When C16H20B2N2 [P-1, No. 2] is calculated with G0W0 from r2SCAN, the computed difference between the direct and fundamental G0W0 band gaps without excitonic effects is 0.19 eV.
We ran G0W0 from r2SCAN on cubic LaAlO3 and found that its computed difference between the direct and fundamental G0W0 band gaps without excitonic effects is 0.27 eV.